Computed values

Li2CrTiO4 (Pnma)
functional: r2SCAN+U
conduction-band effective mass: 2.00 m₀

chalcopyrite AgInS2 (I-42d)
functional: DFT (r2SCAN)
conduction-band effective mass: 0.13 m₀

InAl₃Sb₂As₂ (Amm2, orthorhombic)
functional: DFT (r2SCAN)
conduction-band effective mass: 0.12 m₀

K₂MgNiF₆ (P4/mmm, tetragonal)
functional: r2SCAN+U
conduction-band effective mass: 4.40 m₀

ordered AlP₀.₂Sb₀.₈ (I4̄, tetragonal), P = 1.5 GPa
functional: TASK
remark: doubtful
conduction-band effective mass: 0.32 m₀

LiCuHgSiS₄ (I4̄, tetragonal)
functional: DFT (r2SCAN)
conduction-band effective mass: 0.24 m₀

BaYCo₄O₇ (Cc, monoclinic)
functional: r2SCAN+U
conduction-band effective mass: 16.00 m₀

C₁₀H₉NO₃ (P1̄, triclinic)
functional: r2SCAN+rVV10
conduction-band effective mass: 3.20 m₀